{"compound": "Zr3Al3N", "space_group": "Fd-3m", "system": "spin-orbit: if heavy", "method": "r²SCAN", "minimum over directions of the phonon-limited resistivity ρ at 300 K (r2SCAN, with SOC correction if any) [micro-ohm cm]": 74.14, "ρ_max/ρ_min over directions (r2SCAN, SOC-corrected where applicable)": 1.00, "r2SCAN Ziman electron-phonon resistivity at 77 K, SOC-corrected where applicable [micro-ohm cm]": 7.72, "d ln ρe-ph/dT at T = 300 K (r2SCAN, SOC-corrected where applicable) [% per K]": 0.402, "τ_Drude(300 K) [fs]": 11.1, "unscreened plasma frequency ωp from the r²SCAN functional [eV]": 2.44}
{"compound": "Y5Zr3N8", "space_group": "R-3m", "method": "r²SCAN", "minimum over directions of the phonon-limited resistivity ρ at 300 K (r2SCAN, with SOC correction if any) [micro-ohm cm]": 14.77}